compound & symmetry & case & functional & result \\
\hline
Lu$_{2}$CuMnO$_{6}$ (lutetium copper manganese oxide) & P2$_{1}$/c, monoclinic & - & r²SCAN+U with independent particles and r²SCAN+U's gap & polarization-dependent absorption edge shift 0.39 eV; independent-particle electronic dielectric constant 6.43; α(589 nm) 4.58 per μm; maximum theoretical power conversion efficiency (PCE) of a solar absorber layer 50 nm thick 10.6 % \\
Zn$_{4}$TiGe$_{2}$SiN$_{8}$ & P2, monoclinic & gap: HSE06, wavelength: 589, thickness: 500 & r²SCAN with independent particles and HSE06's gap & polarization-dependent absorption edge shift 0.06 eV; α(589 nm) 0.00 per μm; maximum theoretical power conversion efficiency (PCE) of a solar absorber layer 500 nm thick 0.0 %; independent-particle electronic dielectric constant 5.37; Abbe number V$_{d}$ 23.3 \\
Mg$_{3}$Al$_{4}$C$_{4}$S & P6$_{3}$/mmc, hexagonal & gap: HSE06, wavelength: 633, thickness: 500 & r²SCAN with independent particles and HSE06's gap & polarization-dependent absorption edge shift 0.01 eV; α(633 nm) 0.00 per μm; maximum theoretical power conversion efficiency (PCE) of a solar absorber layer 500 nm thick 0.1 %; independent-particle electronic dielectric constant 6.53 \\